Simulation summary

Compound	Symmetry	System	Method	Remark	Emission FWHM at room temperature for electron capture in charge state 0 [eV]
Sr2NF	Fd-3m	F-site S (S_F)	r²SCAN with HSE06 band edges	further charges may be stable	0.47